DFT results

r²SCAN predicts that the (0001) surface plane of Cu1 Gd1 Ge1 (P6$_{3}$/mmc, No. 194) (top layer CuGe, then Gd and, on the other side, top layer Gd, then CuGe) has a mean surface energy of 1.65 J/m² and a mean tensile surface stress averaged over directions of 1.5 N/m.